Simulation summary

Within PBEsol+D3, Lu2S3 (R-3c) is found to have a unit cell volume (hexagonal axes, Z = 6) of 680.5 Å³. Within r2SCAN meta-GGA, body-centered cubic Au is found to have a unit cell volume of 35.69 Å³, a number of atoms in the cell of 2 and a volume per atom of 17.84 Å³. YZr3F15 (P-1) was studied in r2SCAN meta-GGA, where its unit cell volume equals 1004 Å³ and its number of formula units Z equals 4. Within r2SCAN+rVV10, AgHg₂PaI₆ (P3̄m1) is found to have a unit cell volume of 401.2 Å³ and a number of formula units Z of 1. SrMgTe₂ (P4/mmm) was studied in DFT (PBEsol), where its unit cell volume equals 126.7 Å³ and its number of formula units Z equals 1. Ca₂Pd₆Sb (C2/m) was studied in r2SCAN meta-GGA, where its unit cell volume (Z = 2) equals 343.1 Å³. NaCuZrTe₂S (C2/m) was studied in r2SCAN meta-GGA, where its unit cell volume (Z = 4) equals 587.5 Å³. CuO₂ (Cmcm) was studied in PBE+D3(BJ), where its unit cell volume (Z = 4) equals 112.8 Å³. ordered CsKSn₀.₅Ge₀.₅F₆ (C2) was studied in r2SCAN meta-GGA, where its unit cell volume equals 783.8 Å³ and its number of atoms in the cell equals 36. Within DFT (PBEsol), Li6PtSi2 (P3m1) is found to have a unit cell volume of 120.2 Å³ and a number of atoms in the cell of 9. Within r2SCAN meta-GGA, La₃Ag₃Ga₈ (Immm) is found to have a unit cell volume of 573.4 Å³ and a number of atoms in the cell of 28. Within r2SCAN meta-GGA, LiSr2Tl3 (Cm) is found to have a unit cell volume of 361.0 Å³ and a number of atoms in the cell of 12. Ru2Co5Ni (I4/mmm) was studied in PET-OMat-S (machine-learned potential), where its unit cell volume equals 186.2 Å³ and its number of formula units Z equals 2. Within DFT (PBEsol), Nb₃Cu (P4/nmm) is found to have a unit cell volume (Z = 2) of 129.2 Å³. Zn15Hf16SnO48 (R3) was studied in HSE06 hybrid DFT, where its unit cell volume (hexagonal axes, 240 atoms) equals 2820 Å³ and its volume per atom equals 11.75 Å³. ScPd6Sb (P4/mmm) was studied in r2SCAN meta-GGA, where its unit cell volume (Z = 1) equals 127.7 Å³ and its volume per atom equals 15.96 Å³. Hg₂SnPbP₄ (I4̄) was studied in HSE06 hybrid DFT, where its unit cell volume (16 atoms) equals 417.5 Å³. In₂Cu₂Hf₂SeS₅ (Pm) was studied in DFT (PBEsol), where its unit cell volume equals 255.4 Å³, its number of formula units Z equals 1 and its volume per atom equals 21.28 Å³. Within DFT (PBEsol), Cs₅AuO₂S (P4/mmm) is found to have a unit cell volume (9 atoms) of 320.2 Å³ and a volume per atom of 35.58 Å³. TaNi₃Al₂ (P4/mmm) was studied in r2SCAN meta-GGA, where its unit cell volume equals 74.82 Å³ and its number of formula units Z equals 1. Within r2SCAN meta-GGA, Ba₂OsO₃N (Immm) is found to have a unit cell volume (Z = 2) of 212.5 Å³. Rb₂LiFeAs₂ (P4̄m2) was studied in r2SCAN+rVV10, where its unit cell volume equals 150.1 Å³ and its number of atoms in the cell equals 6. MgPb (Pmma) was studied in revPBE, where its unit cell volume equals 109.4 Å³ and its number of formula units Z equals 2. Within DFT (PBEsol), V₃NiO₈ (Cm) is found to have a unit cell volume (24 atoms) of 263.0 Å³. Sn₅Ge₂Si₅ (Pmm2) was studied in PET-MAD-S 1.6 (machine-learned potential), where its unit cell volume equals 316.9 Å³ and its number of formula units Z equals 1. LaRh₃Si₂ (Imma) was studied in r2SCAN meta-GGA, where its unit cell volume equals 394.1 Å³ and its number of atoms in the cell equals 24. Within r2SCAN meta-GGA, CeHf₂N₄ (Pnma) is found to have a unit cell volume (28 atoms) of 357.8 Å³. Within DFT (PBEsol), Li₂MgSnS₄ (Pc) is found to have a unit cell volume (Z = 2) of 354.3 Å³ and a volume per atom of 22.15 Å³. NiAs-type NiS was studied in DFT (PBEsol), where its unit cell volume (4 atoms) equals 50.99 Å³. Ru₄CoIr₇ (C2) was studied in MACE-MPA-0 (machine-learned potential), where its unit cell volume equals 337.1 Å³ and its number of atoms in the cell equals 24. Within HSE06 hybrid DFT, Li₂Sn₂Se₃ (C2/m) is found to have a unit cell volume (14 atoms) of 348.3 Å³. Within r2SCAN+rVV10, SbP₅ (Cm) is found to have a unit cell volume (Z = 2) of 279.4 Å³.